Computed values

compound  experiment  theory  remark  result
AlInAs₂(001) [P4̄m2] [zincblende (100)]/GaAs(100) [F4̄3m] junction, lattice match 2  -  r2SCAN+rVV10  not checked against measurements  valence offset (film less substrate) -0.17 eV; conduction offset (film less substrate) 0.04 eV
Ge(100) [Fd3̄m]/ZnSnAs₂(100) [I4̄2d] junction, lattice match 3  -  HSE  this method missed its lab check  valence offset (film less substrate) 0.12 eV; conduction offset (film less substrate) 0.18 eV
CuAlS₂(110) [I4̄2d]/HfO₂(110) [Pca2₁] junction, lattice match 2  -  r2SCAN+rVV10 with HSE06 band edges  -  valence offset (film less substrate) 2.87 eV; conduction offset (film less substrate) -0.0384 eV
InGaSb₂(001) [P4̄m2] [zincblende (100)]/BaTiO₃(100) [P4mm] junction  -  r2SCAN+rVV10 with HSE06 band edges  -  valence offset (film less substrate) 3.55 eV; conduction offset (film less substrate) 0.38 eV
Pr₂O₂Te(101) [I4/mmm]/AgScSe₂(101̄0) [P3̄m1] junction, lattice match 3  -  r2SCAN+rVV10 with HSE06 band edges  4f levels left out  valence offset (film less substrate) 0.416 eV; conduction offset (film less substrate) 1.31 eV
CuInTe₂(110) [I4̄2d]/InGaSb₂(100) [P4̄m2] [zincblende (110)] junction  -  r2SCAN+rVV10  not checked against measurements  valence offset (film less substrate) -0.13 eV; conduction offset (film less substrate) 0.31 eV
F-43m YPtSb(110) on Fm-3m LiI(110), fit 2  -  r2SCAN+rVV10 with HSE06 band edges  -  valence offset (film less substrate) 2.64 eV; conduction offset (film less substrate) -1.68 eV
Rh₂S₃(001) [Pbcn]/B₆P(101̄1) [R3̄m] junction  -  r2SCAN+rVV10 with HSE06 band edges  -  valence offset (film less substrate) 1.09 eV; conduction offset (film less substrate) -0.96 eV
Al₄C₃(0001) [R3̄m]/ZnO(0001)B [P6₃mc] junction, lattice match 2  -  r2SCAN+rVV10 with HSE06 band edges  -  valence offset (film less substrate) 1.45 eV; conduction offset (film less substrate) 1.07 eV
Ba₂MgWO₆(100) [Fm3̄m]/BaSrTi₂O₆(110) [I4mm] [perovskite (100)] junction  -  r2SCAN+rVV10 with HSE06 band edges  -  valence offset (film less substrate) -0.47 eV; conduction offset (film less substrate) 0.51 eV
ZnAl₂Te₄(100) [I4̄]/Si(100) [Fd3̄m] junction, lattice match 2  -  r2SCAN+rVV10 with HSE06 band edges  -  valence offset (film less substrate) -0.502 eV; conduction offset (film less substrate) 0.578 eV
ZrCoBi(100) [F4̄3m]/PdS(001) [P4₂/m] junction  -  r2SCAN+rVV10 with HSE06 band edges  -  valence offset (film less substrate) 0.23 eV; conduction offset (film less substrate) 0.64 eV
I-42d CuGaTe2(110) on I-42d CuInTe2(110)  -  r2SCAN+rVV10 with dielectric-dependent hybrid r2SCAN band edges  -  valence offset (film less substrate) 0.04 eV
CuGaTe₂(110) [I4̄2d]/Cu₂O(110) [Pn3̄m] junction  -  r2SCAN+rVV10 with HSE06 band edges  -  valence offset (film less substrate) 0.660 eV; conduction offset (film less substrate) -0.0923 eV
HfS₂(0001) [P3̄m1]/TbAsO₄(100) [I4₁/amd] junction  -  r2SCAN+rVV10 with HSE06 band edges  4f levels left out  valence offset (film less substrate) 2.04 eV; conduction offset (film less substrate) -2.11 eV
GdGaO₃(100) [Pnma]/ZnS(110) [F4̄3m] junction  -  r2SCAN+rVV10 with HSE06 band edges  4f levels left out  valence offset (film less substrate) -2.18 eV; conduction offset (film less substrate) 0.244 eV
Ba₃P₂O₈(0001) [R3̄m]/CaMg₂N₂(0001) [P3̄m1] junction  -  r2SCAN+rVV10 with HSE06 band edges  -  valence offset (film less substrate) -3.51 eV; conduction offset (film less substrate) 0.239 eV
Si₃Ge(112) [P4̄m2] [diamond structure (110)]/GaAs(110) [F4̄3m] junction  -  r2SCAN+rVV10  not checked against measurements  valence offset (film less substrate) 0.04 eV; conduction offset (film less substrate) -0.43 eV
AgGaSe₂(101) [I4̄2d]/CaNb₂O₄(100) [Pbcm] junction  -  r2SCAN+rVV10 with HSE06 band edges  -  valence offset (film less substrate) -0.96 eV; conduction offset (film less substrate) -1.67 eV
Ag₂SO₄(011) [Fddd]/Ga₂AsP(100) [P4̄m2] [zincblende (110)] junction  -  r2SCAN+rVV10 with HSE06 band edges  -  valence offset (film less substrate) -2.20 eV; conduction offset (film less substrate) -0.79 eV
Cu₃NbSe₄(110) [P4̄3m]/AlInP₂(112) [P4̄m2] [zincblende (110)] junction  -  r2SCAN+rVV10 with HSE06 band edges  -  valence offset (film less substrate) 0.03 eV; conduction offset (film less substrate) -0.01 eV
P3121 Te(10-10) on P-62m SrAs(10-10)  -  r2SCAN+rVV10 with HSE06 band edges  -  valence offset (film less substrate) 0.354 eV; conduction offset (film less substrate) 0.194 eV
YPtSb(110) [F4̄3m]/MgAl₂Se₄(0001) [R3̄m] junction  -  r2SCAN+rVV10 with HSE06 band edges  -  valence offset (film less substrate) 2.04 eV; conduction offset (film less substrate) 0.723 eV
R-3 MnTiO3(0001) on R-3m GeSb2Te4(0001)  -  r2SCAN+rVV10 with HSE06 band edges  -  valence offset (film less substrate) -0.828 eV; conduction offset (film less substrate) 2.30 eV
I-42d CdGeAs2(110) on I-42d AgGaSe2(110), fit 3  -  r2SCAN+rVV10  this method missed its lab check  valence offset (film less substrate) 0.53 eV; conduction offset (film less substrate) -0.17 eV
BaTe(100) [Fm3̄m]/SrO(100) [Fm3̄m] junction  -  r2SCAN+rVV10 with HSE06 band edges  -  valence offset (film less substrate) 1.58 eV; conduction offset (film less substrate) -1.15 eV
AlN(101̄0) [P6₃mc]/InVO₄(011) [Cmcm] junction  -  r2SCAN+rVV10 with HSE06 band edges  -  valence offset (film less substrate) 0.305 eV; conduction offset (film less substrate) 1.30 eV
F-43m ZnSe(110) on I-42d CuGaSe2(110)  the interface of ZnSe with CuGaSe2 (chalcopyrite): valence band offset 0.6 eV (in size, XPS)  r2SCAN+rVV10 with HSE06 band edges  -  valence offset (film less substrate) -0.71 eV
Fm-3m K2Te(111) on P-3m1 Ba5Ta4O15(0001)  -  r2SCAN+rVV10 with HSE06 band edges  -  valence offset (film less substrate) 2.69 eV; conduction offset (film less substrate) 1.13 eV
Al₂O₃(011̄2) [R3̄c]/Ca₂V₂O₇(100) [P1̄] junction  -  r2SCAN+rVV10 with HSE06 band edges  -  valence offset (film less substrate) 0.78 eV; conduction offset (film less substrate) 4.47 eV
GaAs(110) [F4̄3m]/InGaAs₂(112) [P4̄m2] [zincblende (110)] junction, lattice match 2  -  r2SCAN+rVV10 with dielectric-dependent hybrid r2SCAN band edges  not checked against measurements  valence offset (film less substrate) -0.13 eV; conduction offset (film less substrate) 0.63 eV
SrCaSn(100) [Pnma]/4H SiC(112̄0) junction  -  r2SCAN+rVV10 with HSE06 band edges  -  valence offset (film less substrate) 1.74 eV; conduction offset (film less substrate) -0.782 eV